rev-vdW-DF2 predicts that SbSeS (Cm) has a volume of the conventional unit cell (Z = 4) of 329.4 Å³.
HSE06 gives CdZnGe2P4 (I-4) a unit cell volume of 340.5 Å³ and a number of atoms in the cell of 16.
r²SCAN predicts that BiGa2Se4 (P4/nnc) has a volume of the unit cell (28 atoms) of 784.8 Å³.
SevenNet-l3i5 (machine-learned potential) predicts that HfZrN2 (P-1) has a cell volume of 95.62 Å³ and a number of formula units Z of 2.
PET-MAD-S 1.6 (machine-learned potential) gives TiRh4Zn2Ge (P4/mmm) a volume of the unit cell of 109.7 Å³ and a number of atoms in the cell of 8.
r²SCAN predicts that TiNbMnRu (P4mm) has a unit cell volume (Z = 1) of 57.44 Å³ and a volume per atom of 14.36 Å³.
GGA-PBEsol predicts that In3P2Sb (Imm2) has a cell volume (12 atoms) of 338.2 Å³ and a volume per atom of 28.19 Å³.
GGA-PBE gives LaB6 (Pm-3m) a volume of the conventional unit cell of 71.75 Å³, a number of formula units Z of 1 and a volume per atom of 10.25 Å³.
r²SCAN predicts that FrNa3I4 (Cmmm) has a volume of the unit cell of 658.6 Å³, a number of atoms in the cell of 16 and a volume per atom of 41.16 Å³.
GGA-PBEsol predicts that MgAg2SnS4 (I-42m) has a unit-cell volume of 371.9 Å³ and a number of atoms in the cell of 16.
r²SCAN gives La2RhPt (Pm-3m) a conventional cell volume of 378.2 Å³, a number of atoms in the cell of 16 and a volume per atom of 23.64 Å³.
HSE06 predicts that CsPb2Nb3O10 (P4/mmm) has a unit-cell volume (Z = 1) of 241.4 Å³.